DFT results

HSE06 run on orthorhombic cadmium pyroantimonate (space group Imma) finished: theoretical min. direct gap = 2.60 eV, theoretical E_g (with SOC) = 2.60 eV
r2SCAN+U run on monoclinic AgMn6(P3O10)(P2O7)2 (space group P21/m) finished: paramagnetic Curie–Weiss temperature = -5.6 K
r2SCAN run on monoclinic Pd8P2S (space group C2/m) finished: abs. cross section per particle volume (small sphere in water, 400–700 nm) = 18 μm²/μm³, abs. cross section per particle volume (small sphere in water, 700–1350 nm) = 6.0 μm²/μm³
r2SCAN with HSE06 band edges run on orthorhombic Bi4Cu4S9 (space group Pnma), S vacancy, 4c position, (x, y, z) = (0.19, 0.25, 0.25) (remark: further charges may be stable) finished: ZPL (h⁺ capture at q = -2) = 1.01 eV, Franck–Condon shift for hole capture at charge -2 = 0.25 eV, mean phonon energy of the q → q + 1 hole-capture transition with q = -2 = 17 meV, lower bound on the Huang–Rhys factor S for hole capture in charge state -2 = 14.8, classical barrier for nonradiative hole capture in charge state -2 = 0.57 eV, luminescence band maximum for radiative capture of a hole by the defect with charge -2 = 0.76 eV
r2SCAN run on RbPt2O3 (space group R-3m) finished: electron density-of-states effective mass = 5.6 m_e, effective density of states at the conduction band edge at 300 K = 3.4e+20 per cm³, splitting between the lowest and second-lowest conduction bands = 0.13 eV, m_h* = 1.9 m_e, hole density-of-states effective mass = 4.9 m_e, effective density of states for holes at T = 300 K = 2.7e+20 per cm³
G0W0 with spin-orbit coupling run on orthorhombic HfSnO4 (space group Cmmm) finished: theoretical energy gap = 4.66 eV
r2SCAN run on Y2Mg17Ru4 (space group I-42m) finished: average QTAIM atomic volume of Y = 19.3 Å^3, average QTAIM atomic volume of Mg = 11.0 Å^3, average QTAIM atomic volume of Ru = 66.2 Å^3
HSE06 run on BaGe4O9 (space group P321), (10-10) surface, ending in GeO2 over GeO2, from the bulk band edges finished: surface IP = 9.36 eV
r2SCAN with spin–orbit coupling run on monoclinic CrRh2Pt8 (space group C2/m) finished: Cr orbital magnetic moment (spin quantization axis along b) = 0.133 Bohr magnetons
r2SCAN run on trigonal Sc3Ru2Ir (space group P-3m1) finished: ε″ (interband, 3 eV) = 12, ε″ (interband, 5 eV) = 14
r2SCAN run on monoclinic Li3Ca2TaS6 (space group C2/m) finished: effective mass of holes at 4° to the ab-plane normal = 0.40 m_e, m*_h,b = 2.4 m_e, hole mass 4° off the a-axis = 2.7 m_e
r2SCAN run on rhombohedral Sc8As3Te4S (space group R-3m) finished: EFG tensor eigenvalue V_zz for As = -0.49 ×10²¹ V/m², EFG asymmetry parameter η at the As site = 0.81, abs(C_Q) for As = 3.70 MHz, highest As NQR frequency = 2.04 MHz, EFG tensor eigenvalue V_zz for S = -0.37 ×10²¹ V/m², EFG asymmetry parameter η at the S site = 0.00
PET-OMat-S (machine-learned potential) run on CaMgCoGa2 (space group P4/mmm) finished: shear modulus (VRH average) = 23.54 GPa, E_Hill = 62.35 GPa, elastic stiffness c11 = 170.4 GPa, elastic stiffness c12 = 18.55 GPa, elastic stiffness c13 = 5.96 GPa, elastic stiffness c33 = 135.5 GPa
DD-r2SCANH+SOC run on rhombohedral SrPbSn2O6 (space group R3), uniaxially strained by +1.6% along [0001] finished: theoretical min. direct gap = 4.670 eV
r2SCAN+rVV10 run on orthorhombic GeS (space group Pnma), -0.8% uniaxial strain along [001] finished: frequency of the lowest Γ-point optical mode (negative values denote imaginary frequencies) = 44.68 cm⁻¹
PBEsol run on B20 CrGe (space group P213) finished: E_form = -0.05 eV per atom
r2SCAN run on tetragonal Hf2MoIr (space group P4/mmm) finished: plasma frequency = 5.08 eV, RMS Fermi velocity = 4.97 ×10⁵ m/s, product of resistivity and mean free path = 11.0 ×10⁻¹⁶ Ω m², ω_p,min = 4.64 eV, largest principal plasma frequency = 5.87 eV, figure of merit ρλ along the optimal transport axis = 8.15 ×10⁻¹⁶ Ω m²
r2SCAN run on tetragonal V7Ir (space group I4/mmm) finished: elastic tensor component C11 = 312 GPa, elastic tensor component C12 = 201 GPa, elastic tensor component C13 = 161 GPa, elastic tensor component C33 = 354 GPa, elastic tensor component C44 = 54.6 GPa, elastic tensor component C66 = 115 GPa
r2SCAN+rVV10 run on SiO2(110) [I-42d] grown on CsS(101), coincidence cell 4 finished: minimum atom–atom distance between film and substrate = 2.13 Å
r2SCAN run on tetragonal Ta2FeRh9 (space group P4/mmm) finished: shear elastic modulus = 149 GPa, Young's modulus E = 378 GPa, ν = 0.27, ρ_calc = 13.2 g/cc, bulk modulus (K) = 269 GPa, universal elastic anisotropy index = 0.39
r2SCAN+rVV10 with HSE06 band edges run on monoclinic ordered Cs0.4Rb0.6Br (space group C2/m), Br vacancy, Wyckoff 2d, x = 0, y = 0.5, z = 0.5 finished: number of singly occupied orbitals in the +1 charge state = 0.00, number of singly occupied orbitals in the 0 charge state = 1
r2SCAN run on hexagonal Cr3Co27Pt10 (space group P-6m2) finished: largest atomic magnetic moment = 2.75 Bohr magnetons, magnetisation μ_0M = 1.21 T, abs(P(E_F)) = 34 %, ferromagnetic stabilization energy relative to the lowest competing magnetic order = -43 meV per magnetic atom
r2SCAN run on Ti2FeNi (space group P4/mmm) finished: Fermi-level density of states = 0.87 per eV per atom
r2SCAN run on orthorhombic Fe3Ni2Pd (space group Cmmm) finished: product of resistivity and electron mean free path along the least favourable axis = 9.00 ×10⁻¹⁶ Ω m², spin polarisation of the current = 49 %
PET-OMat-S (machine-learned potential) run on monoclinic In3Al2GaN5Sb (space group Cm) (remark: without LO-TO splitting) finished: ω_max(Γ) = 702 cm⁻¹
r2SCAN with HSE06's shift run on amorphous Sb23Si15Se54S8 (remark: a learned potential made the glass; this method failed a lab check: Tauc gap, between like materials) finished: theoretical E_g (Tauc) = 1.841 eV
r2SCAN run on orthorhombic molybdenum(VI) sulfide (space group Imma) (remark: without LO-TO splitting) finished: ω_max(Γ) = 458 cm⁻¹
r2SCAN+U run on tetragonal MgTi2O4 (space group I41/a) finished: volume = 11.2 Å³ per atom
r2SCAN+rVV10 run on Y-Si-Zr-O-N glass (cation ratio Y:Si:Zr = 73:15:12, N/(N+O) = 0.27) (remark: a learned potential made the glass) finished: volumetric mass density = 4.892 g/cc, elastic modulus = 118.984 GPa, mean cationic coordination number ⟨CN⟩ = 5.717, mean bond distance = 2.230 Å, per-atom formation energy = -3.110 eV per atom
r2SCAN+rVV10 with HSE06 band edges run on Pm-3m MgPd(110) on Cmc21 Bi2SiO5(110) (remark: this method failed a lab check: a barrier's change between two metals on one substrate) finished: p-type Schottky barrier = 3.54 eV
r2SCAN run on rhombohedral MgLa2MoO6 (space group R-3), Sc substitutional on La, site fraction 1/6 finished: lattice parameter along the a axis = 5.617 Å, c-axis length = 13.61 Å, ⟨d_NN⟩ (dopant site, 3-fold coordination) = 2.112 Å, lattice volume change on a per-atom basis = -1.240 %
r2SCAN run on rhombohedral ordered Mg0.8Hg0.2Se (space group R-3m) finished: ρ_calc = 5.429 g/cc, average nearest-neighbour interatomic distance = 2.753 Å, lattice parameter along the a axis = 3.910 Å, c-axis length = 48.01 Å, mean bond length between the Se site and its 6 nearest neighbours = 2.768 Å